Simulation summary

## delta-WN (space group P-6m2)
r²SCAN results
energy of formation: -0.15 eV per atom
experimental value: formation enthalpy = -24.5 kJ/mol (δ, WC-type, 298 K)

## 6H-rubidium zinc fluoride
r²SCAN results
distance to the next valence band: 0.00 eV

## Y₂Sc₂Ge₂O (space group I4/mmm, no. 139)
r²SCAN results
log moment slope with log volume: 0.44
hydrostatic bulk modulus: 96.3 GPa

## HfSn(BO3)2 (space group R-3)
r²SCAN results
field gradient Vzz (Hf): -3.65 ×10²¹ V/m²
field gradient's asymmetry (Hf): 0.00
quadrupole coupling size (Hf): 297 MHz
highest NQR line (Hf): 63.7 MHz
field gradient Vzz (Sn): -2.49 ×10²¹ V/m²
field gradient's asymmetry (Sn): 0.00

## CsAgYBr5 (space group C2/c)
r²SCAN+rVV10 results
field gradient Vzz (Y): 2.67 ×10²¹ V/m²
field gradient's asymmetry (Y): 0.75

## BaRh₂B₂ (space group Fddd, no. 70)
r²SCAN results
permittivity at 633 nm (ε1): 11
permittivity at 633 nm (ε2): 17

## C₆H₁₈SSi₂ (space group C2/c, no. 15)
r²SCAN with spin–orbit coupling results
valence spin splitting: 0.00 meV
valence spin splitting coefficient α: 0.00 eV Å
conduction spin splitting: 0.00 meV
conduction spin splitting coefficient α: 0.00 eV Å

## Mg2Pd8Sb (space group Immm)
r²SCAN results
plasma frequency: 4.35 eV
rms Fermi velocity: 6.01 ×10⁵ m/s
resistivity times mean free path: 16.5 ×10⁻¹⁶ Ω m²
lowest plasma frequency: 3.97 eV
highest plasma frequency: 4.77 eV
resistivity times mean free path along best axis: 14.6 ×10⁻¹⁶ Ω m²